DFT results

compound  system  functional  DD-RSH-CAM acceptor ionisation energy of the defect, measured from the valence band edge [eV]  depth of the deepest CTL from the closest band edge (DD-RSH-CAM functional) [eV]  H_i donor transition level below the CBM, calculated with DD-RSH-CAM [eV]  E_f(H_i⁺) at the VBM (DD-RSH-CAM, relative to H₂ gas) [eV]
monoclinic Ga₂O₃  Hᵢ defect  the study of a defect in DD-RSH-CAM (with r²SCAN's lattice and size correction)  5.56  0.17  0.17  -3.50